Calculations on Cs₂TlCu₂Cl₆ (#12) with r2SCAN+U+rVV10 yield a luminous transmittance of a 10 nm thick film of 92 %, a width of the hyperbolic frequency range of 0.33 eV and an average interband contribution to Im(ε) in the 800–2500 nm range of 2.3.
Calculations on Sr₂Au (#58) with r2SCAN yield a luminous transmittance of a 10 nm thick film of 45 %, a width of the hyperbolic frequency range of 0.00 eV and an average interband contribution to Im(ε) in the 800–2500 nm range of 23.